Computed values

r2SCAN+rVV10 with HSE06 band edges run on tetragonal SmSF(001)/cubic NaCl(100) heterointerface, coincidence cell 2 (remark: 4f levels left out) finished: valence offset (film less substrate) = 1.20 eV, conduction offset (film less substrate) = -3.45 eV
r2SCAN+rVV10 with HSE06 band edges run on rhombohedral SrCN2(01-12)/trigonal BaMg2P2(0001) heterointerface finished: valence offset (film less substrate) = -2.28 eV, conduction offset (film less substrate) = 0.37 eV
r2SCAN+rVV10 with HSE06 band edges run on orthorhombic PbZrO3(001)/hexagonal AgAlO2(10-10) heterointerface finished: valence offset (film less substrate) = 0.74 eV, conduction offset (film less substrate) = 1.40 eV
r2SCAN+rVV10 run on tetragonal ZnSiAs2(110)/tetragonal AlInP2(100) [zincblende (110)] heterointerface, coincidence cell 2 (remark: not checked against measurements) finished: valence offset (film less substrate) = 0.51 eV, conduction offset (film less substrate) = 0.04 eV
r2SCAN+rVV10 with HSE06 band edges run on hexagonal BN(0001)/cubic GaSb(110) heterointerface finished: valence offset (film less substrate) = -2.12 eV, conduction offset (film less substrate) = 2.78 eV
r2SCAN+rVV10 with HSE06 band edges run on orthorhombic CaBr2(010)/cubic PbTe(100) heterointerface finished: valence offset (film less substrate) = -3.24 eV
r2SCAN+rVV10 with HSE06 band edges run on trigonal CaO2H2(0001)/rhombohedral GeSb2Te4(0001) heterointerface finished: valence offset (film less substrate) = -1.46 eV, conduction offset (film less substrate) = 4.45 eV
r2SCAN+rVV10 with HSE06 band edges run on rhombohedral LaAlO3(0001)/hexagonal WS2(0001) heterointerface finished: valence offset (film less substrate) = -1.86 eV, conduction offset (film less substrate) = 1.88 eV